Computed values

Na3AlF6 in P21/c was studied in r2SCAN, where its electrons per atom (filled shells, Al 3p) equals 0.5, its band centre from the valence band top (filled shells, Al 3p) equals -2.59 eV, its electrons per atom (filled shells, F 2p) equals 5.7 and its band centre from the valence band top (filled shells, F 2p) equals -1.25 eV.

Tl2HgSnTe4(100) in I-42m (film thickness 4.2 Å) was studied in PBEsol, where its surface ionization energy equals 4.98 eV.

Within r2SCAN, melt-quenched amorphous ZrAuNiSi (atomic ratio Zr:Au:Ni:Si = 65:13:12:10) (remark: a learned potential made the glass) is found to have a Kubo-Greenwood resistivity at 300 K of 182 μΩ cm.

ScHf3Co2 in Fd-3m was studied in r2SCAN, where its bulk modulus equals 116 GPa.